According to AM05, Nb2C [P-3m1] has a volume of the unit cell of 41.70 Å³ and a number of formula units Z of 1.
According to r2SCAN+U, FePaSi2O8 [I-4m2] has a cell volume V of 272.4 Å³ and a number of formula units Z of 2.
At the PET-OMAD-S (machine-learned potential) level, rhombohedral Pd4SiGe3 [No. 146] shows a unit cell volume (hexagonal axes, 24 atoms) of 359.8 Å³.
According to SevenNet-l3i5 (machine-learned potential), tetragonal Ba4LaO5 [No. 79] has a cell volume V of 434.1 Å³ and a number of formula units Z of 2.
At the r2SCAN level, orthorhombic CaV3O5 [No. 63] shows a volume of the unit cell of 375.5 Å³, a number of atoms in the cell of 36 and a volume per atom of 10.43 Å³.
According to PET-OMAD-S (machine-learned potential), tetragonal HfZrSi2SeS [No. 99] has a cell volume V of 102.5 Å³, a number of formula units Z of 1 and a volume per atom of 17.09 Å³.
At the r2SCAN+rVV10 level, La3AlO [Pm-3m] shows a unit cell volume of 126.4 Å³ and a number of formula units Z of 1.
At the LDA+U level, hexagonal KPuCO5 [No. 194] shows a conventional cell volume (16 atoms) of 203.8 Å³.